DFT results

Rb<sub>2</sub>B<sub>2</sub>P<sub>2</sub>S<sub>9</sub> [Pmn2<sub>1</sub>] by r2SCAN+rVV10 shifted to the HSE06 gap => long-wavelength limit of the optical refractive index n<sub>∞</sub> 2.13, ε<sub>∞</sub> 4.54, index of refraction at 589 nm 2.21, birefringence Δn at long wavelengths 0.042, birefringence Δn at 589 nm 0.054, V<sub>d</sub> 20
TiCu5 [F-43m] by r2SCAN meta-GGA (remark: metallic, and in good metals electrons carry most of the heat) => κ<sub>e</sub> (Wiedemann–Franz, 300 K) 11 W m-1 K-1, bulk/shear modulus ratio 2.33, speed of sound (longitudinal) 5.54 km/s, transverse elastic wave velocity v<sub>t</sub> 2.90 km/s, Debye sound velocity v<sub>D</sub> 3.24 km/s, Debye characteristic temperature 416 K, lower limit of lattice thermal conductivity 1.2 W m-1 K-1